DFT results

Calculations on non-crystalline SbTeSe (atomic ratio Sb:Te:Se = 9:54:37) with r2SCAN+rVV10 (remark: a learned potential made the glass) yield a phonon entropy at room temperature of 5.92 k_B per atom and a ZPE of 18.7 meV atom⁻¹.
Calculations on a-FeBP (atomic ratio Fe:B:P = 68:13:19) with r2SCAN (remark: a learned potential made the glass) yield a phonon entropy at room temperature of 3.05 k_B per atom and a ZPE of 48.2 meV atom⁻¹.
With r2SCAN+rVV10, we obtain for amorphous Ta93Ti7 oxide (remark: a learned potential made the glass) a phonon entropy at room temperature of 2.43 k_B per atom and a ZPE of 72.1 meV atom⁻¹.
Calculations on non-crystalline In–Ga–O (32 at.% In, 8 at.% Ga and 60 at.% O) with r2SCAN+rVV10 (remark: a learned potential made the glass) yield a phonon entropy at room temperature of 2.65 k_B per atom and a ZPE of 61.8 meV atom⁻¹.
Calculations on amorphous Ti50Al50 with r2SCAN (remark: a learned potential made the glass; some cells are partly ordered) yield a phonon entropy at room temperature of 3.10 k_B per atom and a ZPE of 43.9 meV atom⁻¹.
Calculations on a-ZrCa (atomic ratio Zr:Ca = 54:46) with r2SCAN (remark: a learned potential made the glass; the alloy has partly unmixed) yield a phonon entropy at room temperature of 4.99 k_B per atom and a ZPE of 22.6 meV atom⁻¹.
Calculations on non-crystalline W5IrB4 with r2SCAN (remark: a learned potential made the glass) yield a phonon entropy at room temperature of 3.09 k_B per atom and a ZPE of 56.7 meV atom⁻¹.
With r2SCAN+rVV10, we obtain for non-crystalline SiB:H (6 at.% Si, 60 at.% B and 34 at.% H, 1.976 g/cm3) (remark: a learned potential made the glass) a phonon entropy at room temperature of 0.754 k_B per atom and a ZPE of 169 meV atom⁻¹.